First-principles data

HfZrAl (P63/mmc) by PBEsol → incompressibility 114 GPa
rhombohedral Pt3Fe4 (R3, no. 146) by PBEsol → incompressibility 220 GPa
Cs2S2O8 (P21/c) by r2SCAN → incompressibility 17 GPa
Hg2BeTe3 (Cc) by r2SCAN → incompressibility 45 GPa
orthorhombic ordered Rb0.25K0.75I (Cmmm, no. 65) by HSE06 → incompressibility 11 GPa
tetragonal Mg3Cu4Al (I4/mmm, no. 139) by PBEsol → incompressibility 87 GPa
ScHf2CuAu2Zn3 (Amm2) by r2SCAN → incompressibility 129 GPa
orthorhombic Hf3NbC2N2 (Pmm2, no. 25) by MACE-MPA-0 (machine-learned potential) → incompressibility 282 GPa
hexagonal Hf5ZnSn3 (P63/mcm, no. 193) by r2SCAN → incompressibility 125 GPa
tetragonal Mg2WPd9 (P4/mmm, no. 123) by r2SCAN → incompressibility 163 GPa
orthorhombic InSbTe3 (Pnma, no. 62) by r2SCAN+rVV10 → incompressibility 18 GPa
V2CSe2 (P-3m1) by r2SCAN+rVV10 → incompressibility 69 GPa